Calculated properties

crystal & space group & case & theory & remark & result \\
\hline
BaSrSi & F-43m & - & DFT (PBEsol) & without LO-TO splitting & ω$_{max}$(Γ) 167 cm⁻¹ \\
monoclinic Cl$_6$NiPu & No. 12 & - & r2SCAN+U+rVV10 & - & E$_{hull}$ 66 meV per atom; theoretical density 4.29 g/cc; formation energy E$_f$ calculated with spin–orbit coupling (SOC) -1.625 eV per atom \\
monoclinic Cl$_4$F$_2$HfRb$_2$ & No. 12 & - & r2SCAN+rVV10 & - & E$_{hull}$ 22 meV per atom; E$_{coh}$ 4.52 eV per atom; theoretical density 4.00 g/cc; formation energy E$_f$ calculated with spin–orbit coupling (SOC) -2.810 eV per atom \\
orthorhombic AuLiTe$_3$Th & No. 63 & - & r2SCAN+rVV10 shifted to the HSE06 gap & - & calculated optical absorption onset relative to E$_g$ 0.45 eV; threshold energy for direct absorption of 10 per micrometer 2.15 eV; direct-transition absorption coefficient α(589 nm) 6.0 per μm; ideal solar cell efficiency η (thickness L = 0.5 μm, direct absorption) 22.8 % \\
α-P$_2$Zn & - & S substitutional on P (SP), Wyckoff site 8b, x = 0.01, y = 0.02, z = 0.37 & r2SCAN with HSE06 band edges & - & emission FWHM at 300 K for hole capture in charge state 0 0.42 eV \\
CsLi2BrCl2 & Cmcm & - & r2SCAN+rVV10 & - & E$_{hull}$ 47 meV per atom; E$_{coh}$ 3.41 eV per atom; theoretical density 3.04 g/cc \\
monoclinic HfMg$_2$N$_4$Ti & No. 10 & - & r2SCAN + SOC & The undoped crystal's own electrons and holes change the coefficient by 10 μV/K or more up to 10¹⁸ per cm³ at 900 K, and the second set's often at heavier doping and lower temperature too. Those values hang on the gap, and on giving electrons and holes the same relaxation time. r2SCAN usually makes a gap too narrow. HSE06 gives these bands a gap of 1.54 eV & electrical conductivity per relaxation time σ/τ of the undoped material in its most conductive direction at 600 K 0.0014 ×10¹⁸ per Ω m s; electrical conductivity per relaxation time σ/τ of the undoped material in its most conductive direction at 900 K 0.051 ×10¹⁸ per Ω m s; second-largest principal value of intrinsic σ/τ at 600 K 0.0013 ×10¹⁸ per Ω m s; second-largest principal value of intrinsic σ/τ at 900 K 0.047 ×10¹⁸ per Ω m s; undoped conductivity-to-relaxation-time ratio in the third most conductive principal direction at 600 K 0.00074 ×10¹⁸ per Ω m s; undoped conductivity-to-relaxation-time ratio in the third most conductive principal direction at 900 K 0.031 ×10¹⁸ per Ω m s \\
rhombohedral CaLa$_2$O$_6$Zr & No. 148 & - & r2SCAN shifted to the HSE06 gap & - & n$_o$(589 nm) 2.05; refractive index at 589 nm for light polarized along c 1.99 \\
rhombohedral CrF$_6$Sr & No. 148 & - & r2SCAN+U & - & V$_{zz}$(Cr) 10.7 ×10²¹ V/m²; EFG asymmetry (Cr) 0.01 \\
rhombohedral Al$_3$B$_4$N$_7$ & No. 160 & under 2.5 GPa pressure & DFT (PBEsol) & - & lowest zone-center optical phonon frequency (negative if imaginary) 109.4 cm⁻¹; κ$_l$,avg (300 K) 62.55 W/(m·K); κ$_L$ perpendicular to c at 300 K 68.33 W/(m·K); c-axis κ$_{lat}$ at 300 K 51.00 W/(m·K); average lattice thermal conductivity of the isotopically pure crystal at 300 K 64.39 W/(m·K) \\
alpha-GeS & - & Ga substitutional on Ge (GaGe) & r2SCAN+rVV10 with HSE06 band edges & - & number of unpaired electrons per defect of charge +1 0.00; number of unpaired electrons per defect of charge 0 1; number of unpaired electrons per defect of charge -1 0.00 \\
tetragonal AsCaPt$_3$ & No. 129 & - & r2SCAN meta-GGA & - & volume-normalized absorption cross section of a small nanosphere in water (400–700 nm) 16 μm²/μm³; volume-normalized absorption cross section of a small nanosphere in water (700–1350 nm) 4.7 μm²/μm³ \\